Crystal  Symmetry  Case  Method  Remark  Result
YScO2(O2)  Cm  Cl_{O}, Wyck. 2a, frac. coords. 0.78 0 0.66  r²SCAN with HSE06 band edges  -  ZPL of the conduction-band-to-defect transition (initial charge state +1) 3.00 eV; classical barrier for electron capture by multiphonon emission at a center of charge +1 0.07 eV
ordered Mg0.2Cd0.8Te  R3m  Cr_{Mg}  r²SCAN+rVV10 with HSE06 band edges  -  zero-phonon transition energy for hole capture by the q = -1 defect 1.33 eV; lattice reorganization energy λ (h⁺ capture, initial q = -1) 0.15 eV; average phonon energy for hole capture in charge state -1 20 meV; lower limit of the Huang-Rhys parameter for hole capture at q = -1 7.3; classical NMP hole-capture barrier (initial charge state -1) 2.41 eV; PL band maximum ħω_max for radiative capture of a VBM hole in charge state -1 1.19 eV
Ca2HfO4  Pbam  Nb_{Hf}  r²SCAN with HSE06 band edges  -  zero-phonon transition energy for hole capture by the q = 0 defect 3.77 eV; lattice reorganization energy λ (h⁺ capture, initial q = 0) 1.23 eV; average phonon energy for hole capture in charge state 0 66 meV; lower limit of the Huang-Rhys parameter for hole capture at q = 0 18.6; PL band maximum ħω_max for radiative capture of a VBM hole in charge state 0 2.53 eV
Ba2InGaO5  Imma  Va_{O}, Wyckoff site 8g, x = 0.25, y = 0.01, z = 0.25  r²SCAN with HSE06 band edges  further charges may be stable  zero-phonon transition energy for hole capture by the q = +1 defect 1.94 eV; lattice reorganization energy λ (h⁺ capture, initial q = +1) 0.78 eV; average phonon energy for hole capture in charge state +1 45 meV; lower limit of the Huang-Rhys parameter for hole capture at q = +1 17.5; classical NMP hole-capture barrier (initial charge state +1) 0.43 eV; PL band maximum ħω_max for radiative capture of a VBM hole in charge state +1 1.16 eV
Ba3Hf2O7  I4/mmm  N_{O}, Wyckoff site 8g, x = 0, y = 0.5, z = 0.1  r²SCAN with HSE06 band edges  further charges may be stable  ZPL of the conduction-band-to-defect transition (initial charge state 0) 3.12 eV
Se3 Y2  Fddd, orthorhombic  Mn substitutional on Y, site 16g at 0.12 0.12 0.04  r²SCAN+rVV10 with HSE06 band edges  -  ZPL of the conduction-band-to-defect transition (initial charge state 0) 1.15 eV; E_rel (e⁻ capture at q = 0) 0.47 eV; average vibrational quantum for electron capture by a centre of charge 0 21 meV; lower bound on the HR factor for electron capture at charge 0 22.0; classical barrier for electron capture by multiphonon emission at a center of charge 0 0.25 eV; peak emission energy Eem for electron capture at charge 0 (if radiative) 0.68 eV
Na14Cd2O9  P-3  Co_{Cd}  r²SCAN with HSE06 band edges  -  zero-phonon transition energy for hole capture by the q = 0 defect 2.06 eV; lattice reorganization energy λ (h⁺ capture, initial q = 0) 1.06 eV; average phonon energy for hole capture in charge state 0 54 meV; lower limit of the Huang-Rhys parameter for hole capture at q = 0 19.8; classical NMP hole-capture barrier (initial charge state 0) 0.23 eV; PL band maximum ħω_max for radiative capture of a VBM hole in charge state 0 1.00 eV
Ba2Mg(BO3)2  R-3m  Ba vacancy  r²SCAN with HSE06 band edges  further charges may be stable  ZPL of the conduction-band-to-defect transition (initial charge state -1) 5.12 eV; E_rel (e⁻ capture at q = -1) 1.12 eV; average vibrational quantum for electron capture by a centre of charge -1 80 meV; lower bound on the HR factor for electron capture at charge -1 14.0; classical barrier for electron capture by multiphonon emission at a center of charge -1 3.56 eV; peak emission energy Eem for electron capture at charge -1 (if radiative) 4.00 eV
Pt2SnS6  C2/m  Va_{S}, on the 4i (0.33, 0, 0.9) site  r²SCAN+rVV10 with HSE06 band edges  further charges may be stable  zero-phonon transition energy for hole capture by the q = 0 defect 1.18 eV; lattice reorganization energy λ (h⁺ capture, initial q = 0) 0.35 eV; average phonon energy for hole capture in charge state 0 16 meV; lower limit of the Huang-Rhys parameter for hole capture at q = 0 21.6; classical NMP hole-capture barrier (initial charge state 0) 0.49 eV; PL band maximum ħω_max for radiative capture of a VBM hole in charge state 0 0.83 eV
Y3Au3Sb4  I-43d  Va_{Sb}  r²SCAN with HSE06 band edges  further charges may be stable  zero-phonon transition energy for hole capture by the q = 0 defect 0.63 eV; lattice reorganization energy λ (h⁺ capture, initial q = 0) 0.07 eV; PL band maximum ħω_max for radiative capture of a VBM hole in charge state 0 0.57 eV; FWHM at 300 K of the luminescence from hole capture by a centre of charge 0 0.14 eV
orthorhombic BaTiO3  -  C_{O}, at (0.5, 0.24, 0.27) on a 4e lattice site  r²SCAN with HSE06 band edges  By its imaginary polar vibration the perfect crystal would distort at 0 K, and these numbers are for the undistorted form  zero-phonon transition energy for hole capture by the q = -2 defect 2.58 eV; lattice reorganization energy λ (h⁺ capture, initial q = -2) 0.80 eV; average phonon energy for hole capture in charge state -2 64 meV; lower limit of the Huang-Rhys parameter for hole capture at q = -2 12.5; classical NMP hole-capture barrier (initial charge state -2) 1.00 eV; PL band maximum ħω_max for radiative capture of a VBM hole in charge state -2 1.79 eV
CsNO2  P3121  Na_{Cs}  r²SCAN with HSE06 band edges  -  ZPL of the conduction-band-to-defect transition (initial charge state +1) 2.73 eV; E_rel (e⁻ capture at q = +1) 1.49 eV; average vibrational quantum for electron capture by a centre of charge +1 121 meV; classical barrier for electron capture by multiphonon emission at a center of charge +1 0.26 eV; peak emission energy Eem for electron capture at charge +1 (if radiative) 1.25 eV; 300 K emission peak width (FWHM) for capture of a CBM electron by the +1 charge state 1.01 eV
triclinic SmBO3  -  Va_{O}, on the 2i (0.03, 0.03, 0.77) site  r²SCAN with HSE06 band edges  further charges may be stable  zero-phonon transition energy for hole capture by the q = 0 defect 3.57 eV; lattice reorganization energy λ (h⁺ capture, initial q = 0) 1.26 eV; average phonon energy for hole capture in charge state 0 87 meV; lower limit of the Huang-Rhys parameter for hole capture at q = 0 14.5; classical NMP hole-capture barrier (initial charge state 0) 1.07 eV; PL band maximum ħω_max for radiative capture of a VBM hole in charge state 0 2.32 eV
La3CuGeSe7  P63  Zr_{La}  r²SCAN+rVV10 with HSE06 band edges  -  zero-phonon transition energy for hole capture by the q = -3 defect 1.37 eV; lattice reorganization energy λ (h⁺ capture, initial q = -3) 0.21 eV; average phonon energy for hole capture in charge state -3 12 meV; classical NMP hole-capture barrier (initial charge state -3) 1.63 eV; PL band maximum ħω_max for radiative capture of a VBM hole in charge state -3 1.16 eV; FWHM at 300 K of the luminescence from hole capture by a centre of charge -3 0.25 eV
CuAu-ordered In0.5Ga0.5P  P-4m2  Va_{In}  r²SCAN with HSE06 band edges  -  ZPL of the conduction-band-to-defect transition (initial charge state -1) 1.01 eV; E_rel (e⁻ capture at q = -1) 0.20 eV; average vibrational quantum for electron capture by a centre of charge -1 21 meV; peak emission energy Eem for electron capture at charge -1 (if radiative) 0.81 eV
ordered Sc0.25Ga0.75N  Cm  C_{N}, Wyck. 2a, frac. coords. 0.31 0 0.3  r²SCAN with HSE06 band edges  -  ZPL of the conduction-band-to-defect transition (initial charge state 0) 2.22 eV; E_rel (e⁻ capture at q = 0) 0.44 eV; average vibrational quantum for electron capture by a centre of charge 0 58 meV; peak emission energy Eem for electron capture at charge 0 (if radiative) 1.79 eV
2H-MoSe2  -  F_{Se}  r²SCAN+rVV10 with HSE06 band edges  The perfect crystal gains by a distortion that a defect or a carrier set off in another calculation, so it is probably unstable at 0 K, and these numbers are for the undistorted form  ZPL of the conduction-band-to-defect transition (initial charge state +1) 0.84 eV; E_rel (e⁻ capture at q = +1) 0.29 eV; average vibrational quantum for electron capture by a centre of charge +1 22 meV; lower bound on the HR factor for electron capture at charge +1 13.1; classical barrier for electron capture by multiphonon emission at a center of charge +1 0.26 eV; peak emission energy Eem for electron capture at charge +1 (if radiative) 0.55 eV
3C-SiC  F-43m  Sn_{C}  HSE06  -  ZPL of the conduction-band-to-defect transition (initial charge state +1) 1.27 eV; E_rel (e⁻ capture at q = +1) 0.43 eV; average vibrational quantum for electron capture by a centre of charge +1 79 meV; lower bound on the HR factor for electron capture at charge +1 5.4; classical barrier for electron capture by multiphonon emission at a center of charge +1 0.42 eV; peak emission energy Eem for electron capture at charge +1 (if radiative) 0.84 eV
NH4CsF2  Pnma  Ho on Cs's site  r²SCAN with HSE06 band edges  further charges may be stable  zero-phonon transition energy for hole capture by the q = +1 defect 5.59 eV; lattice reorganization energy λ (h⁺ capture, initial q = +1) 4.36 eV; average phonon energy for hole capture in charge state +1 135 meV; classical NMP hole-capture barrier (initial charge state +1) 0.09 eV
C40 CrSi2  -  H_{i}  r²SCAN with HSE06 band edges  -  zero-phonon transition energy for hole capture by the q = 0 defect 0.94 eV; lattice reorganization energy λ (h⁺ capture, initial q = 0) 0.17 eV; PL band maximum ħω_max for radiative capture of a VBM hole in charge state 0 0.77 eV; FWHM at 300 K of the luminescence from hole capture by a centre of charge 0 0.25 eV
brannerite-type ZnV2O6  -  Va_{Zn}  r²SCAN with HSE06 band edges  -  ZPL of the conduction-band-to-defect transition (initial charge state +2) 2.04 eV; E_rel (e⁻ capture at q = +2) 0.76 eV; peak emission energy Eem for electron capture at charge +2 (if radiative) 1.28 eV; 300 K emission peak width (FWHM) for capture of a CBM electron by the +2 charge state 0.51 eV
ZnSeO3  Pnma  interstitial Zn  r²SCAN with HSE06 band edges  further charges may be stable  zero-phonon transition energy for hole capture by the q = +1 defect 2.73 eV; lattice reorganization energy λ (h⁺ capture, initial q = +1) 1.06 eV; PL band maximum ħω_max for radiative capture of a VBM hole in charge state +1 1.67 eV; FWHM at 300 K of the luminescence from hole capture by a centre of charge +1 0.64 eV
Ag2CdO4  I41/a  Co_{Cd}  r²SCAN with HSE06 band edges  further charges may be stable  zero-phonon transition energy for hole capture by the q = 0 defect 1.34 eV; lattice reorganization energy λ (h⁺ capture, initial q = 0) 0.20 eV; average phonon energy for hole capture in charge state 0 37 meV; lower limit of the Huang-Rhys parameter for hole capture at q = 0 5.6; classical NMP hole-capture barrier (initial charge state 0) 1.56 eV; PL band maximum ħω_max for radiative capture of a VBM hole in charge state 0 1.13 eV
clinopyroxene MgGeO3  -  Ge_{Mg}, at (0, 0.09, 0.25) on a 4e lattice site  r²SCAN with HSE06 band edges  further charges may be stable  zero-phonon transition energy for hole capture by the q = 0 defect 3.23 eV; lattice reorganization energy λ (h⁺ capture, initial q = 0) 1.20 eV; average phonon energy for hole capture in charge state 0 64 meV; lower limit of the Huang-Rhys parameter for hole capture at q = 0 18.8; PL band maximum ħω_max for radiative capture of a VBM hole in charge state 0 2.03 eV
Zn4SeS3  R3m  S vacancy, site 3a at 0 0 0.56  r²SCAN with HSE06 band edges  further charges may be stable  zero-phonon transition energy for hole capture by the q = +1 defect 1.64 eV; lattice reorganization energy λ (h⁺ capture, initial q = +1) 1.06 eV; average phonon energy for hole capture in charge state +1 16 meV; lower limit of the Huang-Rhys parameter for hole capture at q = +1 65.7; classical NMP hole-capture barrier (initial charge state +1) 0.08 eV; PL band maximum ħω_max for radiative capture of a VBM hole in charge state +1 0.58 eV
ScIn(BO3)2  R-3  Mg_{In}  r²SCAN with HSE06 band edges  further charges may be stable  ZPL of the conduction-band-to-defect transition (initial charge state 0) 4.78 eV; E_rel (e⁻ capture at q = 0) 1.27 eV; average vibrational quantum for electron capture by a centre of charge 0 90 meV; lower bound on the HR factor for electron capture at charge 0 14.0; classical barrier for electron capture by multiphonon emission at a center of charge 0 2.44 eV; peak emission energy Eem for electron capture at charge 0 (if radiative) 3.51 eV
ZnInGaO4  R3m  Fe_{Ga}  r²SCAN with HSE06 band edges  -  ZPL of the conduction-band-to-defect transition (initial charge state +1) 1.64 eV; E_rel (e⁻ capture at q = +1) 0.89 eV; average vibrational quantum for electron capture by a centre of charge +1 79 meV; lower bound on the HR factor for electron capture at charge +1 11.2; classical barrier for electron capture by multiphonon emission at a center of charge +1 0.16 eV; peak emission energy Eem for electron capture at charge +1 (if radiative) 0.76 eV
monoclinic WO3  P21/c  Va_{O}, at (0.22, 0.04, 0.51) on a 4e lattice site  DD-RSH-CAM  further charges may be stable  zero-phonon transition energy for hole capture by the q = +1 defect 3.23 eV; lattice reorganization energy λ (h⁺ capture, initial q = +1) 0.46 eV; average phonon energy for hole capture in charge state +1 105 meV; classical NMP hole-capture barrier (initial charge state +1) 4.20 eV; PL band maximum ħω_max for radiative capture of a VBM hole in charge state +1 2.77 eV; FWHM at 300 K of the luminescence from hole capture by a centre of charge +1 0.53 eV
Ca3In2Si3O12 garnet  -  Va_{O}  r²SCAN with HSE06 band edges  further charges may be stable  zero-phonon transition energy for hole capture by the q = 0 defect 2.88 eV; lattice reorganization energy λ (h⁺ capture, initial q = 0) 1.47 eV; average phonon energy for hole capture in charge state 0 56 meV; classical NMP hole-capture barrier (initial charge state 0) 0.34 eV; PL band maximum ħω_max for radiative capture of a VBM hole in charge state 0 1.41 eV; FWHM at 300 K of the luminescence from hole capture by a centre of charge 0 0.76 eV
AcScF6  R-3  Va_{F}  r²SCAN with HSE06 band edges  -  zero-phonon transition energy for hole capture by the q = 0 defect 7.26 eV; lattice reorganization energy λ (h⁺ capture, initial q = 0) 1.79 eV; average phonon energy for hole capture in charge state 0 41 meV; classical NMP hole-capture barrier (initial charge state 0) 4.20 eV; PL band maximum ħω_max for radiative capture of a VBM hole in charge state 0 5.48 eV; FWHM at 300 K of the luminescence from hole capture by a centre of charge 0 0.78 eV
BaGa2Se4  Cccm  F_{Se}, Wyckoff position 8l (0.24, 0.91, 0)  r²SCAN+rVV10 with HSE06 band edges  -  zero-phonon transition energy for hole capture by the q = 0 defect 1.91 eV; lattice reorganization energy λ (h⁺ capture, initial q = 0) 1.06 eV; average phonon energy for hole capture in charge state 0 16 meV; lower limit of the Huang-Rhys parameter for hole capture at q = 0 65.2; classical NMP hole-capture barrier (initial charge state 0) 0.17 eV; PL band maximum ħω_max for radiative capture of a VBM hole in charge state 0 0.85 eV
Ga5P3Se3  Pmm2  Se on Ga's site, site 2h at 0.5 0.16 0.5  r²SCAN with HSE06 band edges  further charges may be stable  ZPL of the conduction-band-to-defect transition (initial charge state 0) 1.25 eV; E_rel (e⁻ capture at q = 0) 0.46 eV; average vibrational quantum for electron capture by a centre of charge 0 23 meV; lower bound on the HR factor for electron capture at charge 0 19.8; classical barrier for electron capture by multiphonon emission at a center of charge 0 0.33 eV; peak emission energy Eem for electron capture at charge 0 (if radiative) 0.78 eV